- GaAg₂PdSc₄ (R3̄m, rhombohedral): r2SCAN meta-GGA interband contribution to ε2 at 3 eV 8.3, interband contribution to ε2 at 5 eV 8.3
- (001)-oriented MoCa₆O₈ surface (I4/mmm, tetragonal), O-terminated, with Ca₄O₂ beneath, from the bulk band edges: r2SCAN+U surface electron affinity 1.53 eV